Calculated properties

Formula, Symmetry, Theory, Unit-cell volume (Z = 2) [Å³]
WRu3, P63/mmc, DFT-r2SCAN, 112.3